Simulation summary

SrLaCuS3 (Pnma)
functional: r2SCAN meta-GGA
Cv (T = 50 K): 44.4 J/(mol K)
Cv (T = 100 K): 94.2 J/(mol K)
Cv (T = 200 K): 130.2 J/(mol K)
Cv (T = 298 K): 140.4 J/(mol K)
Cv (T = 600 K): 147.0 J/(mol K)
Cv (T = 1000 K): 148.8 J/(mol K)

Pt3Co13 (P-6m2, No. 187)
functional: r2SCAN meta-GGA
Cv (T = 50 K): 98 J/(mol K)
Cv (T = 100 K): 242 J/(mol K)
Cv (T = 200 K): 347 J/(mol K)
Cv (T = 298 K): 374 J/(mol K)
Cv (T = 600 K): 392 J/(mol K)
Cv (T = 1000 K): 397 J/(mol K)

Y3InS6 (Pnnm)
functional: r2SCAN meta-GGA
Cv (T = 50 K): 54 J/(mol K)
Cv (T = 100 K): 138 J/(mol K)
Cv (T = 200 K): 209 J/(mol K)
Cv (T = 298 K): 229 J/(mol K)
Cv (T = 600 K): 244 J/(mol K)
Cv (T = 1000 K): 248 J/(mol K)

AlCuSeS (Cc, No. 9)
functional: r2SCAN meta-GGA
Cv (T = 50 K): 25.6 J/(mol K)
Cv (T = 100 K): 52.0 J/(mol K)
Cv (T = 200 K): 79.2 J/(mol K)
Cv (T = 298 K): 88.8 J/(mol K)
Cv (T = 600 K): 96.8 J/(mol K)
Cv (T = 1000 K): 98.8 J/(mol K)

RhZnF6 (P-31c, No. 163)
functional: r2SCAN meta-GGA
Cv (T = 50 K): 31.2 J/(mol K)
Cv (T = 100 K): 80.8 J/(mol K)
Cv (T = 200 K): 140.8 J/(mol K)
Cv (T = 298 K): 166.4 J/(mol K)
Cv (T = 600 K): 189.6 J/(mol K)
Cv (T = 1000 K): 196.0 J/(mol K)

SnGa4S7 (Pc, No. 7)
functional: r2SCAN meta-GGA
Cv (T = 50 K): 77 J/(mol K)
Cv (T = 100 K): 154 J/(mol K)
Cv (T = 200 K): 238 J/(mol K)
Cv (T = 298 K): 268 J/(mol K)
Cv (T = 600 K): 290 J/(mol K)
Cv (T = 1000 K): 296 J/(mol K)

spinel Rh2MgO4 (Fd-3m, No. 227)
functional: r2SCAN meta-GGA
Cv (T = 50 K): 9.8 J/(mol K)
Cv (T = 100 K): 36.4 J/(mol K)
Cv (T = 200 K): 93.1 J/(mol K)
Cv (T = 298 K): 126.7 J/(mol K)
Cv (T = 600 K): 160.3 J/(mol K)
Cv (T = 1000 K): 169.4 J/(mol K)

AlPdLiF6 (P-31c, No. 163)
functional: r2SCAN meta-GGA
Cv (T = 50 K): 23.4 J/(mol K)
Cv (T = 100 K): 71.1 J/(mol K)
Cv (T = 200 K): 143.1 J/(mol K)
Cv (T = 298 K): 178.2 J/(mol K)
Cv (T = 600 K): 210.6 J/(mol K)
Cv (T = 1000 K): 219.6 J/(mol K)

BaPd2S4 (P21/m)
functional: r2SCAN meta-GGA
Cv (T = 50 K): 49.0 J/(mol K)
Cv (T = 100 K): 95.2 J/(mol K)
Cv (T = 200 K): 141.4 J/(mol K)
Cv (T = 298 K): 157.5 J/(mol K)
Cv (T = 600 K): 170.1 J/(mol K)
Cv (T = 1000 K): 172.9 J/(mol K)

ErNaCs2Cl6 (Fm-3m, No. 225)
functional: r²SCAN+rVV10
Cv (T = 50 K): 124 J/(mol K)
Cv (T = 100 K): 187 J/(mol K)
Cv (T = 200 K): 228 J/(mol K)
Cv (T = 298 K): 239 J/(mol K)
Cv (T = 600 K): 247 J/(mol K)
Cv (T = 1000 K): 248 J/(mol K)

Ta3B2 (P4/mbm, No. 127)
functional: r2SCAN meta-GGA
Cv (T = 50 K): 16.0 J/(mol K)
Cv (T = 100 K): 48.0 J/(mol K)
Cv (T = 200 K): 82.0 J/(mol K)
Cv (T = 298 K): 100.0 J/(mol K)
Cv (T = 600 K): 117.0 J/(mol K)
Cv (T = 1000 K): 122.0 J/(mol K)

DyTlSe2 (R-3m, No. 166)
functional: r²SCAN+rVV10
Cv (T = 50 K): 53.2 J/(mol K)
Cv (T = 100 K): 81.6 J/(mol K)
Cv (T = 200 K): 94.4 J/(mol K)
Cv (T = 298 K): 97.2 J/(mol K)
Cv (T = 600 K): 99.2 J/(mol K)
Cv (T = 1000 K): 99.6 J/(mol K)